Computed values

formula & symmetry & functional & result \\
\hline
epsilon-Cu3Sn & Pmmn & GGA-PBEsol & unit cell volume (8 atoms) 110.8 Å³ \\
sodium lithium sulfide (NaLiS$_{2}$) & P6$_{3}$/mmc & WC & unit cell volume 155.7 Å³; number of formula units Z 2; volume per atom 19.46 Å³ \\
ThRu$_{2}$SiC & Cmcm & r²SCAN & unit cell volume (20 atoms) 316.0 Å³ \\
BaAgTeF & P4/nmm & r²SCAN & unit cell volume (8 atoms) 200.7 Å³ \\
Heusler ScPd$_{2}$Sn & - & OFR2 & unit cell volume (Z = 4) 275.4 Å³ \\
MgWAg$_{2}$ intermetallic & P4/nmm & r²SCAN & unit cell volume 138.5 Å³; number of atoms in the cell 8; volume per atom 17.31 Å³ \\
KLiGeCl$_{4}$ & P2$_{1}$/m & r²SCAN+rVV10 & unit cell volume (Z = 2) 350.8 Å³; volume per atom 25.06 Å³ \\
cesium potassium bismuth fluoride (CsKBiF$_{6}$) & P3m1 & GGA-PBEsol & unit cell volume 167.0 Å³; number of formula units Z 1; volume per atom 18.56 Å³ \\
tungsten monophosphide & I4$_{1}$md & HSE06 & unit cell volume 114.3 Å³; number of formula units Z 4 \\
SnSSe & P-3m1 & PBE+D3(BJ) & unit cell volume 144.0 Å³; number of atoms in the cell 6; volume per atom 24.01 Å³ \\
TiSnP$_{2}$N$_{6}$ & Imm2 & PET-OMat-S (machine-learned potential) & unit cell volume (20 atoms) 271.5 Å³ \\
TaPt$_{2}$ intermetallic & Immm & MS-PBEl & unit cell volume 93.10 Å³; number of atoms in the cell 6 \\